crystal	space group	case	functional	remark	result
Cu3SiTe4	I-42m	-	r²SCAN+rVV10	-	volumetric mass density 5.99 g/cm3; energy above the convex hull of competing phases -9 meV/atom; E_coh per atom 3.52 eV atom⁻¹; DOS(EF) 0.48 per eV per atom
K2IClF2	I4mm, no. 107	-	r2SCAN	-	cell volume per atom 25 Å³/atom
Mn(SO4)F	C2/c	-	r²SCAN+U	-	ΔEf -1.9 eV atom⁻¹
KNaPrTaO5	P4/nmm, no. 129	-	r2SCAN	-	wavenumber shift per unit pressure of the highest-lying mode 8.6 cm-1/GPa; Grüneisen parameter of the highest-frequency mode 0.84; smallest Gruneisen parameter of phonon modes at 50 cm-1 and above 0.3; bulk modulus 80 GPa
Ca10Bi3Sb3 (calcium bismuth antimonide)	P-62m, no. 189	-	r²SCAN+rVV10	metallic, and in good metals electrons carry most of the heat	B/G ratio 1.41; P-wave velocity VP 4.04 km/s; shear wave velocity 2.44 km/s; Debye velocity 2.70 km/s; characteristic Debye temperature Θ 255 K; minimum lattice thermal conductivity 0.50 W/m-K
CaAu2AlSi (calcium gold aluminum silicide)	I-4m2, no. 119	-	r2SCAN	-	energy width ΔE of the hyperbolic window 0.00 eV; average imaginary part of the interband relative permittivity (800–2500 nm) 22
praseodymium oxyselenide (Pr2O2Se)	P-3m1, no. 164	-	r2SCAN	-	ΔEf -3.4 eV atom⁻¹
Ba5BeTa24O66	C2	-	r2SCAN	-	volumetric mass density 7.90 g/cm3; energy above the convex hull of competing phases 31 meV/atom; E_coh per atom 7.23 eV atom⁻¹
Ba3GeO	I4/mcm, no. 140	(100) face, Ba-terminated, with BaGeO beneath, from the bulk band edges	r²SCAN+rVV10	The ionisation energy lies outside the usual range, so it may be wrong	surface EA 1.5 eV
BaFeIrP2 (barium iron iridium phosphide)	I-4m2, no. 119	-	r2SCAN	-	density of electronic states at εF 0.70 per eV per atom
La3PtAl3Ge2 (lanthanum platinum aluminum germanide)	P-62m, no. 189	-	r2SCAN	-	reflectance at 450 nm 51 %; reflectance at 550 nm 54 %; reflectance at 633 nm 52 %; reflectance at 650 nm 52 %
Ba2CaSn2Sb4 (barium calcium tin antimonide)	C2/m, no. 12	-	r²SCAN+rVV10	-	reflectance at 450 nm 51 %; reflectance at 550 nm 45 %; reflectance at 633 nm 39 %; reflectance at 650 nm 39 %
Sr6BiO8	Fm-3m	-	r2SCAN	-	bulk modulus K 86 GPa
TiSTe	P2/m, no. 10	2D slab, 1L	LDA	-	cleavage energy Ecl 0.3 J/m^2
C6H10O3N2·H2O	P1	-	r²SCAN+rVV10 shifted to the HSE06 gap	-	refractive index at 589 nm in a direction 46° from the b axis 1.52; refractive index at 589 nm in a direction 44° from the b axis 1.62; n (λ = 589 nm, E at 42° to c) 1.75
Ca2Cu2Ge3	Cmcm	-	r2SCAN	-	Cu 3d electron count per atom (filled states) 9.8; copper 3d band centre (filled states only, Fermi level at zero) -3.03 eV; Ge 4s electron count per atom (filled states) 1.5; germanium 4s band centre (filled states only, Fermi level at zero) -8.63 eV; Ge 4p electron count per atom (filled states) 3.5; germanium 4p band centre (filled states only, Fermi level at zero) -2.71 eV
Bi3O3(AsO4)	R3m, no. 160	valence-band holes	r²SCAN + spin-orbit coupling	-	S at carrier concentration 1e+18 cm⁻³ and T = 300 K 730 μV/K; S at carrier concentration 1e+19 cm⁻³ and T = 300 K 532 μV/K; S at carrier concentration 1e+20 cm⁻³ and T = 300 K 333 μV/K; S at carrier concentration 1e+21 cm⁻³ and T = 300 K 139 μV/K
Na3MnRh2S6	C2/m	-	r2SCAN	-	calculated smallest direct gap 0.35 eV
ZrHTeCl	R3m	-	r²SCAN+rVV10	-	exfoliation energy 16.7 meV/Å^2; exfoliation energy per atom 48 meV/atom; exfoliation energy from a more stable stacking 17.1 meV/Å^2; work function difference ΔΦ between the two faces of the monolayer 0.61 eV
CsCu2VBr8 (cesium copper vanadium bromide)	C2/m, no. 12	-	r²SCAN+rVV10	-	net spin moment 0.0 μB per atom
ScVB4 (scandium vanadium boride)	P6/mmm, no. 191	-	r2SCAN	-	shear modulus μ 247 GPa; E-modulus 551 GPa; Poisson ratio (ν) 0.12; volumetric mass density 4.39 g/cm3; bulk modulus B 237 GPa; universal elastic anisotropy index 0.12
FrBi(SeO4)2	R-3, no. 148	-	r2SCAN	-	shortest Se–O bond length 1.62 angstrom; shortest Bi–O bond length 2.35 angstrom; shortest Fr–O bond length 3.26 angstrom
RuPt6Zn intermetallic	P4/mmm, no. 123	-	r2SCAN	-	cell volume per atom 15 Å³/atom
In2AlP3 (indium aluminum phosphide)	I-4m2, no. 119	negative charge carriers (e⁻)	r²SCAN + spin-orbit coupling	-	S at carrier concentration 1e+18 cm⁻³ and T = 900 K -601 μV/K; S at carrier concentration 1e+19 cm⁻³ and T = 900 K -409 μV/K; S at carrier concentration 1e+20 cm⁻³ and T = 900 K -243 μV/K; S at carrier concentration 1e+21 cm⁻³ and T = 900 K -124 μV/K
Ni3CuAl4	P4/mmm	-	r2SCAN	-	reflectance at 450 nm 54 %; reflectance at 550 nm 53 %; reflectance at 633 nm 41 %; reflectance at 650 nm 38 %
ZrNi2Ge3 (zirconium nickel germanide)	I4/mmm, no. 139	As substituting for Ge (5-fold site), 1 of 12 replaced	rVV10	-	near-Fermi-level density of states (DOS, window half-width ≈ 0.4 eV) 0.398 states/eV per atom
CsTeSe3	P21/c	N on Se's site, site 4e at 0.12 0.6 0.47, in the growth that favours it most	r²SCAN+rVV10 with HSE06 band edges	further charges may be stable	defect formation energy E^f for a mid-gap Fermi level 3.04 eV
RbInNpCl6 (rubidium indium neptunium chloride)	P4_2nm, no. 102	-	r²SCAN+U	-	ΔEf -1.9 eV atom⁻¹
Pd9ZnBi2	P4/mmm	-	r2SCAN	-	Drude plasma frequency 2.02 eV; Fermi-surface rms average of vF 2.94 ×10⁵ m/s; resistivity–mean free path product (ρλ) 43.1 ×10⁻¹⁶ Ω m²; lowest Drude plasma frequency 1.98 eV; largest principal plasma frequency 2.09 eV; ρλ along the most favorable axis 40.3 ×10⁻¹⁶ Ω m²
rhombohedral PdAl	-	-	r2SCAN	-	cell volume per atom 14 Å³/atom
Ag2Zn5Al intermetallic	Pbam, no. 55	+3% biaxial strain in (010), no Poisson relaxation	vdW-DF2	-	near-Fermi-level density of states (DOS, window half-width ≈ 0.4 eV) 0.301 states/eV per atom
gallium arsenide (GaAs)	-	Au substituting for Ga	DD-RSH-CAM	further charges may be stable	full width at half maximum of the emission band at 300 K for hole capture at charge -2 0.21 eV